DFT results

monoclinic C8H8Cl2O6 (No. 14) | r²SCAN+rVV10 | hole effective mass along [010]: 2.7 m₀ | hole eff. mass (c direction): 4.5 m₀
orthorhombic FrK4I5 (No. 71) | r²SCAN+rVV10 | hole effective mass along [010]: 0.89 m₀ | hole effective mass along a: 4.4 m₀ | hole eff. mass (c direction): 5.6 m₀
rhombohedral RbPrSe2 (No. 166) | r²SCAN+rVV10 | in-plane (ab) hole effective mass: 0.56 m₀ | hole eff. mass (c direction): 3.0 m₀
monoclinic Na2MoReO6 (No. 14) | r²SCAN+U | out-of-plane hole effective mass (⊥ ab): 0.84 m₀ | hole effective mass along a: 2.8 m₀ | hole effective mass along [010]: 3.1 m₀
monoclinic RbBa(NH2)3 (No. 15) | r²SCAN | hole effective mass at 3 degrees from the direction perpendicular to the ab plane: 2.2 m₀ | hole effective mass along [010]: 12 m₀ | effective mass of holes at 3° to the a-axis: 18 m₀
triclinic MgGe4V8O16F8 (No. 1) | r²SCAN+U | hole effective mass along a: 30 m₀
Ba3U2VS9 (P-3m1) | r²SCAN+rVV10 | in-plane (ab) hole effective mass: 4.0 m₀
15R-zinc(II) sulfide | r²SCAN | in-plane (ab) hole effective mass: 0.95 m₀ | hole eff. mass (c direction): 1.5 m₀; vs measured: ZnS (wurtzite, P63mc): hole mass 0.49 m_e (in the basal plane, top valence band (Γ9)), hole mass 1.4 m_e (along c, A valence band)